First-principles data

1. Li3Y2PuS6 [C2/m]: r2SCAN shifted to the HSE06 gap theoretical onset above band gap 0.50 eV, onset of direct absorption at 10 per μm 4.08 eV, direct absorption at 589 nm 0.00 per μm, efficiency of an ideal solar cell 0.5 μm thick by direct absorption 7.3 %
2. 10H-SiC [P3m1]: DFT-r2SCAN strongest infrared line 800 cm-1, strongest infrared line's intensity 1671 km/mol, total infrared intensity 2589 km/mol, highest polar longitudinal frequency 978 cm-1 [measured: SiC (β, F-43m): zone-centre LO phonon = 970 cm⁻¹]
3. YPdGa [Pnma]: DFT-r2SCAN highest mode slope 3.6 cm-1/GPa, highest mode Gruneisen parameter 1.77, least Gruneisen parameter of modes from 50 cm-1 0.2, bulk modulus 102 GPa
4. LaAuOSe [P4bm]: DFT-r2SCAN energy above hull 81 meV/atom, cohesive energy 5.27 eV/atom, density 8.88 g/cm³, formation energy with spin-orbit coupling -2.080 eV/atom
5. Cu2BeGeTe4 [I-4], temperature: 600 K: r2SCAN+rVV10 median free path (heat carriers) 76 nm, median speed (heat carriers) 2.1 km/s, median lifetime (heat carriers) 32 ps
6. matlockite-type PbBrF: DFT-r2SCAN isochoric specific heat at 298 K 0.236 J/(g K)
7. CaZn3Ge2 [C2/m]: DFT-r2SCAN unscreened plasma energy of free electrons 3.05 eV, least unscreened plasma energy over polarisations 1.79 eV, lowest plasmon 14.04 eV, sunlight absorbed by an opaque piece 44 %, daylight through a 10 nm film 15 %, width of hyperbolic range 0.15 eV
8. GaAl3O6 [R-3], O 1s core level: DFT-HSE06 binding energy from the valence band top 527.07 eV
9. HfAg3S4 [P-43m], neutral Hf vacancy, 32-atom cell: DFT-r2SCAN mean outward shift of the defect site's first shell of neighbours -0.034 Å, largest shift of a host atom 0.239 Å
10. YIn3S6 [P21/m], sulfur vacancy, at (0.1, 0.25, 0.45) on a 2e lattice site: DD-RSH-CAM (remark: further charges may be stable) transition level above valence band (+2/0) 1.43 eV, transition level below conduction band (+2/0) 0.73 eV
11. Cu2Al2Se3S [C2], aluminum-on-copper antisite defect, at the chemical potential limit most favorable to the defect: r2SCAN with HSE06 band edges formation energy with Fermi level at valence band top (charge +2) -0.67 eV, formation energy with Fermi level at valence band top (charge 0) 2.63 eV, formation energy with Fermi level at valence band top (charge -1) 5.46 eV, formation energy with Fermi level at valence band top (charge -2) 8.07 eV
12. (10-10)-oriented CoBr2 surface [P-3m1], terminated by Br over Co: r2SCAN+U+rVV10 surface energy 0.35 J/m²
13. Ca3Ni2Si4 [C2/m]: DFT-r2SCAN colour CIELAB (L*) 70, colour CIELAB (a*) 2, colour CIELAB (b*) 2, colour CIELAB (C*) 2
14. In4GeS3 [Pmmn]: r2SCAN+rVV10 interband ε2 (0.5 eV) 12, interband ε2 (0.75 eV) 5.7, interband ε2 (1 eV) 5.6, interband ε2 (1.25 eV) 6.0, interband ε2 (1.5 eV) 6.9, interband ε2 (2 eV) 8.5
15. brownmillerite-type Sr2Co2O5 [Ima2]: MS2 energy of formation -1.94 eV per atom
16. Pd8Ni3Pt [P1], +1.6% uniaxial deformation along [100], cell otherwise fixed: DFT-r2SCAN density of states within about 0.4 eV of the Fermi level 0.948 states/eV per atom, spin polarisation near the Fermi level -43.23 %, largest spin moment on one atom 1.218 μB, energy relative to the unstrained cell 2.743 meV/atom, uniaxial stress, positive in tension 3.787 GPa